Task: estimate the r²SCAN + spin-orbit coupling result for electrons in arsenopyrite-type RhP2 (P21/c) (remark: The undoped crystal's own electrons and holes change the coefficient by 10 μV/K or more up to 10¹⁹ per cm³ at 600 K and up to 10²⁰ at 900 K, and the second set's often at heavier doping and lower temperature too. Those values, of which some even have their sign reversed, hang on the gap, and on giving electrons and holes the same relaxation time. r2SCAN usually makes a gap too narrow. HSE06 gives these bands a gap of 0.81 eV).
Answer: Seebeck coefficient α for a doping density of 1e+18/cm³ at 600 K 261 μV K⁻¹, Seebeck coefficient α for a doping density of 1e+19/cm³ at 600 K -328 μV K⁻¹, Seebeck coefficient α for a doping density of 1e+20/cm³ at 600 K -303 μV K⁻¹ and Seebeck coefficient α for a doping density of 1e+21/cm³ at 600 K -146 μV K⁻¹

Q: What does r²SCAN+rVV10 give for Cs5(AsO4)F2 (Amm2)?
A: The electron DOS effective mass is 0.52 m_e, the effective density of states at the conduction band edge at 300 K is 9.4e+18 cm⁻³, the E_CB2 − E_CB1 is 1.12 eV, the effective hole mass is 3.6 m_e, the valence band DOS mass is 10 m_e and the effective density of states at the valence band edge at 300 K is 8.1e+20 cm⁻³.

Task: estimate the r²SCAN + spin-orbit coupling result for Hf6MoFe5 (Cmmm).
Answer: μ₀M_spin 0.12 T

Q: What does DFT-r2SCAN give for CoNi9Ga2 (P4/mmm)?
A: The N_3d(EF) of Co in states/(eV·Co atom) is 0.99, the N_3d(EF) of Ni in states/(eV·Ni atom) is 0.60, the N_4s(EF) of Ga in states/(eV·Ga atom) is 0.056 and the N_4p(EF) of Ga in states/(eV·Ga atom) is 0.14.

Task: estimate the r²SCAN + spin-orbit coupling result for BiSbTe3 (P2/m) (remark: The undoped crystal's own electrons and holes change the coefficient by 10 μV/K or more up to 10¹⁹ per cm³ at 300 K, up to 10²⁰ at 600 K and up to 10²⁰ at 900 K, and the second set's often at heavier doping and lower temperature too. Those values hang on the gap, and on giving electrons and holes the same relaxation time. r2SCAN usually makes a gap too narrow. HSE06 gives these bands a gap of 0.12 eV).
Answer: relaxation-time-normalized electrical conductivity of the undoped crystal along its most conductive axis at 300 K 0.64 ×10¹⁸ per Ω m s, relaxation-time-normalized electrical conductivity of the undoped crystal along its most conductive axis at 600 K 4.4 ×10¹⁸ per Ω m s, relaxation-time-normalized electrical conductivity of the undoped crystal along its most conductive axis at 900 K 9.6 ×10¹⁸ per Ω m s, undoped σ/τ along the second-best conducting axis at 300 K 0.60 ×10¹⁸ per Ω m s, undoped σ/τ along the second-best conducting axis at 600 K 4.2 ×10¹⁸ per Ω m s and undoped σ/τ along the second-best conducting axis at 900 K 9.4 ×10¹⁸ per Ω m s

Q: What does DFT-r2SCAN give for the (01-12) face of Ta14AuS2 (R-3) (terminated by Ta over Ta and S and, on the other side, terminated by Ta over 2 Ta)?
A: The average surface formation energy is 2.56 J/m² and the average isotropic surface stress (positive = tensile) is 2.6 N/m.

Task: estimate the DFT-HSE06 result for nickel incorporated on the palladium sublattice in CaYRhPd (F-43m) (1 out of 8).
Answer: mean density of states in a window of roughly ±0.4 eV centred on EF 0.365 states/eV per atom

Q: What does DFT-PBEsol give for Ca4GeS5 (I4) (remark: doubtful)?
A: The average electron effective mass is 0.43 m_e.

Task: estimate the SOGGA result for Nb6Mo5Al (C2/m).
Answer: mean density of states in a window of roughly ±0.4 eV centred on EF 0.643 states/eV per atom

Task: estimate the r²SCAN+rVV10 result for C10H19N2O4P (P21).
Answer: formation enthalpy -0.40 eV per atom

Task: estimate the DFT-HSE06 result for Mg_i diffusion in BN (boron nitride) (F-43m) (zinc-blende, doubly positive).
Answer: migration barrier in all three dimensions 1.30 eV

Q: What does derived from AMSET without the carriers' screening of phonons (r²SCAN's bands fitted to HSE06's, with spin-orbit coupling), and from the phonons' Boltzmann equation (r²SCAN+rVV10) give for InSe (indium monoselenide) (P63mc) (temperature: 600, bands: hse06, carriers: electrons, doping: 19)?
A: The peak n-type ZT at 600 K with the lattice thermal conductivity scaled from 300 K is 0.087.